[r2SCAN+SOC] Al₃Ru₂ (#139): volume of the unit cell (Z = 2) = 135.2 Å³, volume per atom = 13.52 Å³
[PET-OMat-S (machine-learned potential)] C₃MoNbV (#44): volume of the conventional unit cell = 123.9 Å³, number of atoms in the cell = 12, volume per atom = 10.32 Å³